- Li2TiO3 (Immm): r²SCAN volume of the unit cell 102.5 Å³, number of formula units Z 2